HSE06 gives Mg30SnVO32 (space group P4/mmm) a calculated band gap including spin-orbit coupling of 2.96 eV. HSE06 predicts that a statistically disordered mixed crystal of SnxSi1−xO2 (x = 0.881) (space group P4_2/mnm) has a calculated band gap including spin-orbit coupling of 2.90 eV and a calculated band gap bowing parameter of 4.99 eV.